First-principles data

[r2SCAN meta-GGA] GaPOS3 (space group P1) (remark: signs depend on the cell's orientation): electrons' part of the Pockels coefficient (r52) = -2.48 pm/V, electrons' part of the Pockels coefficient (r41) = -2.27 pm/V, electrons' part of the Pockels coefficient (r63) = -2.32 pm/V, electrons' part of the Pockels coefficient (r22) = -1.94 pm/V, electrons' part of the Pockels coefficient (r51) = -1.18 pm/V, electrons' part of the Pockels coefficient (r23) = 1.12 pm/V
[r2SCAN+rVV10] bcc cesium (110) on a half-Heusler lithium zinc phosphide (110) substrate (remark: this method failed a lab check: work of separation): work of separation = 0.39 J/m²
[r2SCAN meta-GGA] PbK₂O₃ (space group P6₃/mcm): gap slope with pressure = 62.5 meV/GPa, computed gap slope with log volume = -4.24 eV, computed least direct gap slope with log volume = -4.39 eV, hydrostatic bulk modulus = 67.9 GPa
[r2SCAN meta-GGA] ordered ZnGe₀.₅Si₀.₅As₂(001) (space group I4̄), outermost layer a half layer of ZnGe, subsurface 2 As: mean surface energy = 1.02 J/m², empty surface states below conduction bottom = 0.64 eV, mean tensile surface stress averaged over directions = 0.5 N/m